First-principles data

| Compound | Space group | Theory | Result |
|---|---|---|---|
| Ba2Mg6In | C2/m | DFT (r2SCAN) | energy above the hull (EAH) 68 meV/atom; atomization energy per atom 1.99 eV/atom; density of states at the Fermi energy 0.53 per eV per atom; γ_bare 11.16 mJ/(mol K²); density ρ 3.25 g/cc |
| Fe-Ni-Pt compound FeNiPt4 | Cmmm, orthorhombic | DFT (r2SCAN) | energy above the hull (EAH) 0.0 meV/atom; atomization energy per atom 5.60 eV/atom; density of states at the Fermi energy 0.53 per eV per atom; γ_bare 7.44 mJ/(mol K²); density ρ 17.55 g/cc; heat of formation with spin-orbit effects included -0.244 eV/atom |
| CaPtSb | Pnma | DFT (r2SCAN) | energy above the hull (EAH) 0.0 meV/atom; atomization energy per atom 4.52 eV/atom; density of states at the Fermi energy 0.42 per eV per atom; γ_bare 2.94 mJ/(mol K²); density ρ 8.85 g/cc; heat of formation with spin-orbit effects included -1.063 eV/atom |
| Ag-Zn-Al compound Ag4ZnAl7 | P-3m1, trigonal | DFT (r2SCAN) | energy above the hull (EAH) 17 meV/atom; atomization energy per atom 3.19 eV/atom; density of states at the Fermi energy 0.24 per eV per atom; γ_bare 6.8 mJ/(mol K²); density ρ 5.84 g/cc |
| cubic NaWO3 | - | r2SCAN+U | energy above the hull (EAH) 23 meV/atom; density of states at the Fermi energy 0.17 per eV per atom; γ_bare 2.00 mJ/(mol K²); density ρ 7.21 g/cc; electronic density of states N(E_F) with SO coupling 0.19 per eV per atom |
| Ta-Ni-Ir compound TaNi4Ir | F-43m, cubic | DFT (r2SCAN) | energy above the hull (EAH) 13 meV/atom; atomization energy per atom 5.93 eV/atom; density of states at the Fermi energy 0.62 per eV per atom; γ_bare 8.76 mJ/(mol K²); density ρ 14.07 g/cc; heat of formation with spin-orbit effects included -0.323 eV/atom |
| K3BaAc2O6 | C2/m | DFT (r2SCAN) | energy above the hull (EAH) 49 meV/atom; atomization energy per atom 4.85 eV/atom; density of states at the Fermi energy 0.56 per eV per atom; γ_bare 15.8 mJ/(mol K²); density ρ 5.48 g/cc; heat of formation with spin-orbit effects included -2.467 eV/atom |
| CaCoC (calcium cobalt carbide) | P21/c, monoclinic | DFT (r2SCAN) | energy above the hull (EAH) 34 meV/atom; atomization energy per atom 4.93 eV/atom; density of states at the Fermi energy 0.14 per eV per atom; γ_bare 0.96 mJ/(mol K²); density ρ 4.29 g/cc |